First-principles data

With PBEsol, we obtain for sodium magnesium tin selenide (Na2MgSnSe4) (No. 82) an εs of 9.0.
With phonons alone in r2SCAN, at 300 K, we obtain for lanthanum ruthenium germanide (LaRuGe) (No. 129) an electron λ_mfp (300 K, r2SCAN, any SOC correction applied) of 2.4 nm and an intrinsic (phonon-limited) resistivity ρe-ph at T = 300 K (r²SCAN plus SOC correction, if any) of 68.51 uOhm cm.
Calculations on Zn3(PO4)2 (R-3m) with PBEsol yield a shear modulus G of 55 GPa and a Young's modulus E of 147 GPa.
Calculations on tetragonal GaMn3 with PBEsol (remark: not the ground state) yield a bulk modulus of 197 GPa.
Calculations on CuLiCO3 (No. 73) with r²SCAN yield an electron density-of-states effective mass of 2.4 m0, an effective DOS Nc (T = 300 K) of 9.4e+19 cm⁻³, an energy separation between the two lowest conduction bands of 0.14 eV, a mh* of 3.2 m0, a DOS effective mass m*_DOS (holes) of 14 m0 and a valence-band effective DOS at 300 K of 1.3e+21 cm⁻³.
Calculations on silver zinc indium sulfide (AgZn2InS4) (No. 121) with r2SCAN+rVV10 yield a ρ_calc of 4.62 g/cm3, an energy above the convex hull of competing phases of 17 meV per atom and a cohesive energy per atom of 3.43 eV/atom.
Calculations on strontium nickel silver germanide (SrNiAgGe2) (No. 119) with r²SCAN yield a number of electrons in occupied 4p states per Ge atom of 3.4 and a centroid of the occupied Ge 4p PDOS (EF = 0) of -2.84 eV.
With r2SCAN + SOC, we obtain for p-type transport in BS2 (No. 14) a maximum S²σ/τ at 300 K of 12 ×10¹⁰ W/(m K² s).